Computed values

Task: estimate the DFT-r2SCAN result for GaBeAsTe [Pca2_1].
Answer: cell volume (Z = 4) 362.4 Å³

Task: estimate the DFT-r2SCAN result for AlSiCN [Pmn21].
Answer: cell volume (Z = 2) 83.12 Å³

Task: estimate the DFT-PBEsol result for In2B2PSb3 [P-4m2].
Answer: cell volume (8 atoms) 186.8 Å³

Task: estimate the r²SCAN+rVV10 result for TcPb31Se32 [I4/mmm].
Answer: cell volume 3674 Å³ and number of formula units Z 2

Q: What does PET-MAD-S 1.6+D3(BJ) (machine-learned potential) give for KSbS2 [R-3m]?
A: The cell volume (hexagonal axes, 12 atoms) is 309.3 Å³ and the volume per atom is 25.78 Å³.

Q: What does GFN1-xTB (tight binding) give for ZrSi2N4 [I-42d]?
A: The cell volume (Z = 4) is 317.2 Å³.

Q: What does SevenNet-l3i5 (machine-learned potential) give for Co2CeMgP2 [P-3m1]?
A: The cell volume is 89.39 Å³ and the number of atoms in the cell is 6.

Task: estimate the DFT-HSE06 result for SnTi2CaO6 [Amm2].
Answer: cell volume (20 atoms) 258.0 Å³

Task: estimate the r²SCAN+D3(BJ) result for WSTe [R3m].
Answer: cell volume (hexagonal axes) 190.8 Å³ and number of formula units Z 3

Task: estimate the DFT-PBEsol result for Ni2Pd3PtSi3 [Amm2].
Answer: cell volume (18 atoms) 233.6 Å³

Q: What does PET-OMAD-S (machine-learned potential) give for PbNbS2 [P6_3/mmc]?
A: The cell volume is 170.6 Å³, the number of atoms in the cell is 8 and the volume per atom is 21.33 Å³.

Q: What does PET-OMat-S (machine-learned potential) give for PtMo5 [Cmmm]?
A: The cell volume is 189.1 Å³ and the number of atoms in the cell is 12.

Task: estimate the DFT-PBEsol result for HfSiCN [R3m].
Answer: cell volume (hexagonal axes, Z = 3) 119.0 Å³ and volume per atom 9.916 Å³

Task: estimate the r²SCAN+rVV10 result for CuFeAsI [C2/m].
Answer: cell volume 1313 Å³ and number of atoms in the cell 64

Q: What does SevenNet-l3i5 (machine-learned potential) give for CdNa2SiSeTe3 [Cm]?
A: The cell volume is 512.9 Å³ and the number of formula units Z is 2.

Task: estimate the DFT-r2SCAN result for RuZrPo [F-43m].
Answer: cell volume (12 atoms) 264.8 Å³ and volume per atom 22.07 Å³

Q: What does rVV10 give for MgGeO3 [P21/m]?
A: The cell volume is 124.1 Å³ and the number of formula units Z is 2.

Q: What does vdW-DF2 give for Zr2ScKO6 [Pmm2]?
A: The cell volume (Z = 1) is 154.0 Å³ and the volume per atom is 15.40 Å³.

Task: estimate the DFT-r2SCAN result for InAl3Ag4Se8 [C2].
Answer: cell volume 812.6 Å³ and number of atoms in the cell 32

Q: What does DFT-r2SCAN give for Au3Si [P6_3/mmc]?
A: The cell volume (8 atoms) is 138.9 Å³.

Task: estimate the DFT-PBEsol result for Mg2Pb3BaF12 [Amm2].
Answer: cell volume (Z = 2) 496.9 Å³

Task: estimate the HSEsol result for perovskite KCuF3 [I4/mcm].
Answer: cell volume 263.0 Å³ and number of atoms in the cell 20

Q: What does SevenNet-l3i5+D3(BJ) (machine-learned potential) give for Al4NP3 [P-4m2]?
A: The cell volume is 134.7 Å³, the number of formula units Z is 1 and the volume per atom is 16.83 Å³.

Q: What does MACE-MPA-0 (machine-learned potential) give for Ni12FeSn3 [P4/mmm]?
A: The cell volume (16 atoms) is 198.8 Å³.

Q: What does DFT-PBEsol give for W6Ta [R-3m]?
A: The cell volume (hexagonal axes) is 334.0 Å³ and the number of atoms in the cell is 21.

Task: estimate the DFT-PBEsol result for B2Al4Sb3As3 [P3m1].
Answer: cell volume 266.7 Å³ and number of atoms in the cell 12

Task: estimate the DFT (LDA) result for GaIn2P3 [P3m1].
Answer: cell volume (6 atoms) 138.4 Å³ and volume per atom 23.06 Å³

Q: What does r²SCAN+rVV10 give for TiFeTe [F-43m]?
A: The cell volume is 197.8 Å³ and the number of atoms in the cell is 12.

Task: estimate the r²SCAN+rVV10 result for InAgTe [Pnma].
Answer: cell volume (12 atoms) 325.8 Å³

Task: estimate the N12 result for PdTi6Se2 [P-62m].
Answer: cell volume 140.4 Å³ and number of formula units Z 1

Q: What does DFT-r2SCAN give for AuVS2 [P63/mmc]?
A: The cell volume (8 atoms) is 137.4 Å³.

Q: What does MS-PBEl give for Ga6IrCa [P4/mmm]?
A: The cell volume is 150.8 Å³, the number of formula units Z is 1 and the volume per atom is 18.85 Å³.